ScNi₉Zn₂ (P4/mmm) by DFT-r2SCAN -> electrons per atom (filled shells, Sc 3d) 2.1, band centre from the Fermi level (filled shells, Sc 3d) -2.53 eV, electrons per atom (filled shells, Ni 3d) 8.9, band centre from the Fermi level (filled shells, Ni 3d) -1.87 eV, electrons per atom (filled shells, Zn 3d) 10, band centre from the Fermi level (filled shells, Zn 3d) -7.20 eV
c-sodium thioantimonate by DFT-r2SCAN -> energy above hull 5 meV/atom, cohesive energy 3.13 eV/atom, density 2.87 g/cm³, formation energy with spin-orbit coupling -0.933 eV/atom
CaCr4C4 (I4/m) by DFT-r2SCAN -> magnetic moment 0.33 μB/atom
Sr3Mo on amorphous ZrO2 by DFT-r2SCAN (remark: a learned potential made the glass; this method failed a lab check: effective work function on HfO₂) -> effective work function 3.596 eV
α-magnesium dichloride (R3̄m) by r2SCAN and r2SCAN+rVV10 -> highest polar longitudinal frequency 401 cm-1
MgPbP2 (I-42d) by vdW-DF-cx -> electron effective mass 0.05 m_e
K₂Fe(HPO₄)(H₂PO₄)F₂ (P2₁) by DFT-HSE06 -> calculated band gap 4.22 eV
film of Al(110) (Fm3̄m) on W₂C(010) (Pbcn), fit 2 by r2SCAN+rVV10 -> work of separation 3.94 J/m², shortest distance across 2.01 Å, contact potential -0.664 eV